* monoclinic ErScO2Se in P21/m, monoclinic: r2SCAN CBM effective mass 0.82 m_0
* triclinic Ag3Mn(NO3)F6 in P1, triclinic, start: HSE06: derived from spin-polarised G0W0@HSE06 G0W0 correction to the HSE06 band gap 1.95 eV
* tetragonal YbTaRu2 in P4/mmm, tetragonal: r2SCAN Yb spin moment magnitude (with SOC) 0.32 μB
* hexagonal Mg2Ge3O8 in P63mc, hexagonal: r2SCAN bulk modulus B_0 163 GPa
* caledonite Pb5Cu2(CO3)(SO4)3(OH)6: r2SCAN+U+rVV10 number of 2p electrons per oxygen atom in filled states 4.9, DOS-weighted average of E − E_VBM over occupied O 2p states -3.39 eV
* CdSe in R3m, -3% uniaxial strain along [1-100]: PBEsol lowest optical-branch frequency at the BZ center (negative for an imaginary mode) 22.99 cm-1
* orthorhombic Rb2CuAgHfTe4 in C222, orthorhombic: r2SCAN volume 34 Å³/atom
* tetragonal germanium(IV) selenide in I4/mcm, tetragonal, at the lattice parameters of PbSe2: LDA (remark: doubtful: differences from other cells or methods may come from unequal k-meshes, smearings or other settings; without LO-TO splitting) ω_max(Γ) 218 cm-1
* orthorhombic HTeO3 in Pna21, orthorhombic: r2SCAN+rVV10 single-layer electron affinity 4.54 eV, monolayer thickness between outermost atomic centers 5.52 Å, interlayer d-spacing of the bulk 6.01 Å, min. interlayer contact length 1.80 Å
* hexagonal Cs6K3AlSb4 in P63/mmc, hexagonal, T = 300 K: r2SCAN+rVV10 cubic anharmonic force as a percentage of the harmonic force at classical thermal displacements 27, percentage contribution of four-phonon processes to the scattering of heat-carrying phonons 15, off-diagonal contribution to lattice thermal conductivity in percent 21
* trigonal Zr2InCBi in P-3m1, trigonal: r2SCAN+rVV10 ρ 8.06 g/cm^3, energy above the lowest-energy combination of other phases 30 meV per atom, crystal binding energy relative to isolated atoms 5.64 eV per atom, electronic density of states at the Fermi level N(E_F) 0.36 per eV per atom
* monoclinic Cs2Rb3SrBr6 in C2/m, monoclinic: r2SCAN+rVV10 ω_p 1.68 eV, RMS Fermi velocity 4.44 ×10⁵ m/s, ρ_0 × λ 84.6 ×10⁻¹⁶ Ω m², smallest principal plasma frequency 1.38 eV, ω_p,max 2.02 eV, product of resistivity and electron mean free path along the most favourable axis 64.0 ×10⁻¹⁶ Ω m²
* tetragonal AuSn3Se2 in I4/mmm, tetragonal: r2SCAN+rVV10 stiffness coefficient c11 91.8 GPa, stiffness coefficient c12 70.0 GPa, stiffness coefficient c13 25.2 GPa, stiffness coefficient c33 153 GPa, stiffness coefficient c44 15.9 GPa, stiffness coefficient c66 58.0 GPa
* tetragonal BaRuIrSi2 in I-4m2, tetragonal: r2SCAN ω_p 3.61 eV, RMS Fermi velocity 5.54 ×10⁵ m/s, ρ_0 × λ 21.4 ×10⁻¹⁶ Ω m², smallest principal plasma frequency 3.12 eV, ω_p,max 4.44 eV, product of resistivity and electron mean free path along the most favourable axis 13.8 ×10⁻¹⁶ Ω m²
* triclinic KC2O4N5·2H2O in P1, triclinic: r2SCAN+rVV10 stiffness coefficient c11 30.1 GPa, stiffness coefficient c12 21.2 GPa, stiffness coefficient c13 18.3 GPa, stiffness coefficient c22 23.1 GPa, stiffness coefficient c23 20.6 GPa, stiffness coefficient c33 38.2 GPa
* monoclinic Ba2AlTe4 in P21/m, monoclinic: r2SCAN + SOC (remark: The undoped crystal's own electrons and holes change the coefficient by 10 μV/K or more up to 10²⁰ per cm³ at 300 K, up to 10²¹ at 600 K and up to 10²¹ at 900 K, and the second set's often at heavier doping and lower temperature too. Those values, of which some even have their sign reversed, hang on the overlap, and on giving electrons and holes the same relaxation time. r2SCAN can close a real gap. HSE06 gives these bands no gap) intrinsic S at T = 300 K (DOS scattering model) 0 uV/K, intrinsic S at T = 600 K (DOS scattering model) 0 uV/K, intrinsic S at T = 900 K (DOS scattering model) -1 uV/K